DFT results

formula & symmetry & case & theory & remark & result \\
\hline
BrI & Cmcm, #63 & under biaxial strain of -3% in the (001) plane, other dimensions fixed & HSE06+D3 & doubtful: two programs disagree under rev-vdW-DF2 & ΔE vs. the undeformed cell 2.875 meV atom⁻¹ \\
La3AgGeTe7 & P63, #173 & temperature: 600 K & r2SCAN+rVV10 & - & κ_ph ∥ a 0.60 W m-1 K-1; b-axis lattice thermal conductivity 0.60 W m-1 K-1; c-axis lattice thermal conductivity 0.66 W m-1 K-1 \\
trigonal BaMg2Sb2(10-11) deposited on monoclinic As2Te3(001) & - & - & r2SCAN+rVV10 with HSE06 band edges & - & VBM of BaMg2Sb2 relative to As2Te3 0.41 eV; CBM of BaMg2Sb2 relative to As2Te3 0.91 eV \\
BaNi3Se4 & P6/mmm, #191 & - & r2SCAN & - & formation enthalpy -0.71 eV atom⁻¹ \\